Simulation summary

tetragonal LaRu2SiAs in I4mm, no. 107, -1% (001) biaxial strain by HSE06 -> lowest optical phonon frequency at Γ (imaginary shown as negative) 123.7 cm^-1
Rb2VI3F in Immm by PBEsol -> lowest optical phonon frequency at Γ (imaginary shown as negative) 30.02 cm^-1
tetragonal Ba3Ca2Bi2O2 in P-4m2, no. 115 by r2SCAN -> lowest optical phonon frequency at Γ (imaginary shown as negative) -199.1 cm^-1
monoclinic LuTaS4 in P2/c, no. 13 by MACE-MPA-0 (machine-learned potential) -> lowest optical phonon frequency at Γ (imaginary shown as negative) 40.00 cm^-1
orthorhombic MgCu2SiSe4 in Pmn21, no. 31, [010]–[100] shear strain: +2.25% by r2SCAN -> lowest optical phonon frequency at Γ (imaginary shown as negative) 45.31 cm^-1, ε_∞ (isotropic average) 7.047, directionally averaged long-wavelength refractive index 2.655
K4H2ClBr in P2/m, +3% biaxial strain in the (001) plane, other dimensions held by PBEsol+D3 -> lowest optical phonon frequency at Γ (imaginary shown as negative) 49.61 cm^-1
tetragonal Mg2ScPb in P4/mmm, no. 123, in the unit cell of Mg2ScSn by PET-OMAD-S (machine-learned potential) -> lowest optical phonon frequency at Γ (imaginary shown as negative) 126.1 cm^-1
Ta7Pt6 in R-3m by EAM (force field) -> lowest optical phonon frequency at Γ (imaginary shown as negative) 33.11 cm^-1
orthorhombic Na2AlI3 in Immm, no. 71 by PBEsol -> lowest optical phonon frequency at Γ (imaginary shown as negative) 25.05 cm^-1, ε_∞ (isotropic average) 5.706, directionally averaged long-wavelength refractive index 2.389
orthorhombic LaPdGa2 in Cmcm, no. 63 by PET-MAD-S 1.6 (machine-learned potential) -> lowest optical phonon frequency at Γ (imaginary shown as negative) 12.75 cm^-1
SrSiF6 in Fm-3m by r2SCAN -> lowest optical phonon frequency at Γ (imaginary shown as negative) -29.30 cm^-1, ε_∞ (isotropic average) 1.740, directionally averaged long-wavelength refractive index 1.319, birefringence Δn (n_e − n_o) 0.000
cubic ZrPd2Mg in Fm-3m, no. 225 by HSE12 -> lowest optical phonon frequency at Γ (imaginary shown as negative) 83.15 cm^-1